Simulation summary

tetragonal CuMg2ScTe4 [#121], element: Cu / r2SCAN+rVV10, harmonic / ratio of upper to lower edge energy of the lowest-energy phonon gap with the r2SCAN meta-GGA (taken as 1 if gapless): 1.49 / ZPVE (r²SCAN): 26.9 meV per atom / phonon entropy at 298 K calculated with r2SCAN: 322.4 J/(mol K) / Cu phonon band center from r2SCAN: 111 cm⁻¹ / copper mean force constant ⟨F⟩ calculated with r2SCAN: 54 N/m / square root of the one-axis MSD of copper atoms at 0 K calculated with the r²SCAN functional: 0.057 Å
antiperovskite Cr3GaN / PBEsol+DMFT / Sommerfeld coefficient γ: 22.780 mJ/(mol K²)
monoclinic Pb2CdO2Br2 [#12] / r2SCAN+rVV10 / molar heat capacity at constant volume at 50 K: 77.0 J/(mol K) / molar heat capacity at constant volume at 100 K: 115.5 J/(mol K) / molar heat capacity at constant volume at 200 K: 148.4 J/(mol K) / molar heat capacity at constant volume at 298 K: 160.3 J/(mol K) / molar heat capacity at constant volume at 600 K: 170.8 J/(mol K) / molar heat capacity at constant volume at 1000 K: 172.9 J/(mol K)
SrAlB3O7 [Cmme] / DFT-r2SCAN / lattice vibrational entropy at 50 K: 4 J/(mol K) / lattice vibrational entropy at 100 K: 20 J/(mol K) / lattice vibrational entropy at 200 K: 71 J/(mol K) / lattice vibrational entropy at 298 K: 126 J/(mol K) / lattice vibrational entropy at 600 K: 274 J/(mol K) / lattice vibrational entropy at 1000 K: 408 J/(mol K)
tetragonal Ca2Pd5InGe2 [#127] / DFT-r2SCAN / distance to the convex hull: 71 meV per atom / E_coh: 4.16 eV/atom / electronic density of states at the Fermi level N(EF): 0.38 per eV per atom / Sommerfeld parameter γ from the bare DOS at EF: 8.9 mJ/(mol K²) / D_calc: 7.89 g/cm3
an amorphous solid of 70.5% SiO2, 10.4% CaO, 13.2% Na2O, 5.9% MgO by moles / r2SCAN+rVV10 (remark: a learned potential made the glass) / vibrational entropy at room temperature: 2.03 k_B per atom / phonon zero-point energy: 90.8 meV per atom
tetragonal ScZrFeNi [#99] / DFT-r2SCAN / distance to the convex hull: 117 meV per atom / E_coh: 4.97 eV/atom / electronic density of states at the Fermi level N(EF): 0.56 per eV per atom / Sommerfeld parameter γ from the bare DOS at EF: 5.28 mJ/(mol K²) / D_calc: 6.49 g/cm3
trigonal Mg2SrO3 [#164] / PET-OMAD-S (machine-learned potential) / absolute entropy at 298.15 K: 117.36 J/(mol K)
tetragonal SrPd2PtAs [#129] / DFT-r2SCAN / distance to the convex hull: 0.0 meV per atom / E_coh: 4.49 eV/atom / electronic density of states at the Fermi level N(EF): 0.49 per eV per atom / Sommerfeld parameter γ from the bare DOS at EF: 5.75 mJ/(mol K²) / D_calc: 9.68 g/cm3 / ΔHf (incl. SOC): -0.761 eV/atom
rhombohedral NbCo3NiAg [#160] / PBEsol+DMFT / Sommerfeld coefficient γ: 46.068 mJ/(mol K²)
monoclinic CrMn5Ru2 [#5] / DFT-r2SCAN / distance to the convex hull: 46 meV per atom / E_coh: 4.14 eV/atom / electronic density of states at the Fermi level N(EF): 0.57 per eV per atom / Sommerfeld parameter γ from the bare DOS at EF: 10.72 mJ/(mol K²) / D_calc: 8.00 g/cm3
hexagonal YRu2Cu3 [#191] / PBEsol+DMFT / Sommerfeld coefficient γ: 12.840 mJ/(mol K²)